{"formula": "orthorhombic LuAlSi", "sg": "Cmcm", "xc": "DFT (r2SCAN)", "conventional cell volume [Å³]": 220.1, "number of formula units Z": 4}
{"formula": "orthorhombic Si2O3(OH)2·2H2O", "sg": "Pna21", "xc": "r2SCAN+rVV10", "conventional cell volume (Z = 4) [Å³]": 702.6}
{"formula": "orthorhombic B5PN2Sb2", "sg": "Imm2", "xc": "BLYP", "conventional cell volume (20 atoms) [Å³]": 246.9}
{"formula": "rhombohedral AuAg", "sg": "R-3m", "xc": "DFT (PBE)", "conventional cell volume (hexagonal axes, Z = 3) [Å³]": 107.7}
{"formula": "tetragonal AgNi2Ga", "sg": "P4/mmm", "xc": "DFT (PBEsol)", "conventional cell volume [Å³]": 50.53, "number of formula units Z": 1}
{"formula": "tetragonal TiSnOF4", "sg": "P4", "xc": "DFT (r2SCAN)", "conventional cell volume [Å³]": 107.7, "number of formula units Z": 1}
{"formula": "orthorhombic ScAuGa", "sg": "Pnma", "xc": "DFT (r2SCAN)", "conventional cell volume [Å³]": 220.0, "number of atoms in the cell": 12}
{"formula": "orthorhombic Rb3NbSe2Te2", "sg": "Fmm2", "xc": "DFT (LDA)", "conventional cell volume (Z = 4) [Å³]": 1153}
{"formula": "orthorhombic TaMnB2", "sg": "Amm2", "xc": "PET-OMat-S (machine-learned potential)", "conventional cell volume (Z = 2) [Å³]": 80.28}
{"formula": "monoclinic CuNiO2", "sg": "C2", "xc": "r2SCAN+U", "conventional cell volume (Z = 4) [Å³]": 151.8}
{"formula": "orthorhombic Cs2PdAs2", "sg": "Cmcm", "xc": "r2SCAN+rVV10", "conventional cell volume [Å³]": 662.6, "number of atoms in the cell": 20}
{"formula": "monoclinic RuPd3Ni2", "sg": "P2/m", "xc": "DFT (PBEsol)", "remark": "doubtful: it relaxed to a cell whose proportions differ from the given one's by over 8%", "conventional cell volume (6 atoms) [Å³]": 78.29}